Simulation summary

Within SevenNet-0 (machine-learned potential), AuSe (gold monoselenide) (I4/m) is found to have a unit cell volume of 442.2 Å³, a number of atoms in the cell of 16 and a volume per atom of 27.64 Å³.
ZnCdAl2I8 (P1) was studied in HSE06+D3(BJ), where its unit cell volume equals 433.8 Å³ and its number of formula units Z equals 1.
Within vdW-DF2, Ba2ZnSi (Amm2) is found to have a unit cell volume of 291.9 Å³, a number of atoms in the cell of 8 and a volume per atom of 36.49 Å³.
CeSn3 (Pm-3m) was studied in PET-OMat-S (machine-learned potential), where its unit cell volume (Z = 1) equals 105.2 Å³ and its volume per atom equals 26.31 Å³.
Within PET-OMat-S (machine-learned potential), TiCoNiSi6 (P3m1) is found to have a unit cell volume (Z = 1) of 128.0 Å³.
Pt2Ga3 (P-3m1) was studied in r2SCAN, where its unit cell volume equals 81.80 Å³ and its number of atoms in the cell equals 5.
Ba2IrZnO6 (Fm-3m) was studied in LDA (remark: not the ground state; doubtful), where its unit cell volume equals 506.4 Å³, its number of atoms in the cell equals 40 and its volume per atom equals 12.66 Å³.
Within r2SCAN, YSnGe (P63/mmc) is found to have a unit cell volume of 148.7 Å³ and a number of formula units Z of 2.
Within r²SCAN+rVV10, Na3Ca2NpSe6 (C2/m) is found to have a unit cell volume (Z = 2) of 611.3 Å³.
Pd3InCu2 (P-3m1) was studied in MACE-MPA-0 (machine-learned potential), where its unit cell volume (Z = 1) equals 93.75 Å³.
Cd2SiO4 (cadmium orthosilicate) (Fd-3m) was studied in HSE06, where its unit cell volume equals 656.9 Å³, its number of formula units Z equals 8 and its volume per atom equals 11.73 Å³.
Within r2SCAN, Cd3Hg2STe4 (R3m) is found to have a unit cell volume (hexagonal axes, 30 atoms) of 998.2 Å³.
Within HSE06+D3(BJ), Al2AsPSe8 (C2) is found to have a unit cell volume of 602.2 Å³ and a number of formula units Z of 2.
InB5N5P (P3m1) was studied in PBE+D3(BJ), where its unit cell volume (12 atoms) equals 124.8 Å³.
Na3BN2 (P21/c) was studied in PET-OMat-S (machine-learned potential), where its unit cell volume equals 338.0 Å³, its number of atoms in the cell equals 24 and its volume per atom equals 14.08 Å³.
ordered NaBr0.5Cl0.5 (P4/mmm) was studied in LDA, where its unit cell volume (4 atoms) equals 90.01 Å³ and its volume per atom equals 22.50 Å³.
CsZnInBr6 (P312) was studied in PET-OMAD-S (machine-learned potential), where its unit cell volume (Z = 1) equals 325.9 Å³.
Within PET-OMat-S (machine-learned potential), Ruddlesden–Popper Ba3Zr2O7 is found to have a unit cell volume of 395.5 Å³ and a number of atoms in the cell of 24.
Y2Sc3Ni3 (Cmcm) was studied in r2SCAN, where its unit cell volume equals 652.8 Å³ and its number of atoms in the cell equals 32.
Within rVV10, SnTe2 (tin ditelluride) (R-3m) (remark: doubtful: it relaxed to a cell whose proportions differ from the given one's by over 8%) is found to have a unit cell volume (hexagonal axes, Z = 6) of 596.0 Å³ and a volume per atom of 33.11 Å³.
Within PBEsol, ScGe2SbSe2S3 (Cm) is found to have a unit cell volume (Z = 2) of 409.2 Å³.
Ag2ZnPbSe4 (I-4) was studied in PBE0-1/3, where its unit cell volume (Z = 2) equals 432.6 Å³.
Within PBEsol, Rb3AuI2 (Immm) is found to have a unit cell volume (12 atoms) of 552.6 Å³.
Within LDA, KTiZrSnO6 (Cm) is found to have a unit cell volume (20 atoms) of 381.9 Å³ and a volume per atom of 19.09 Å³.